Computed values

* LiLaSiO$_{4}$ (space group Pbcn, orthorhombic): HSE conventional cell volume 325.9 Å³, number of formula units Z 4
* SnZrO$_{3}$ (space group Amm2, orthorhombic): GGA-PBEsol conventional cell volume 143.4 Å³, number of formula units Z 2, volume per atom 14.34 Å³
* Ti$_{8}$CO (space group Fm$\bar{3}$m, cubic): SCAN conventional cell volume 584.2 Å³, number of formula units Z 4
* VMo (space group Pm$\bar{3}$m, cubic): r²SCAN conventional cell volume (2 atoms) 28.56 Å³, volume per atom 14.28 Å³
* AuAsCO (space group P2$_{1}$/m, monoclinic): LDA conventional cell volume 155.1 Å³, number of atoms in the cell 8
* Pd$_{2}$In (space group Fd$\bar{3}$m, cubic): LDA conventional cell volume 402.5 Å³, number of atoms in the cell 24, volume per atom 16.77 Å³
* Ta$_{2}$O$_{5}$ (space group C2/m, monoclinic): r²SCAN conventional cell volume 245.1 Å³, number of atoms in the cell 14, volume per atom 17.51 Å³
* PrMn$_{2}$GeSi (space group I4mm, tetragonal): r²SCAN conventional cell volume (10 atoms) 186.5 Å³